r2SCAN meta-GGA run on Zr7Al6C11 in R-3m finished: volume of the conventional unit cell (hexagonal axes, Z = 3) = 882.7 Å³, volume per atom = 12.26 Å³
PET-OMat-S (machine-learned potential) run on Zr2CN in R-3m finished: unit cell volume (hexagonal axes, Z = 3) = 151.4 Å³